BaNb7O9 (space group P4/mmm) was studied in DFT (r2SCAN), where its phonon cutoff energy equals 79 meV.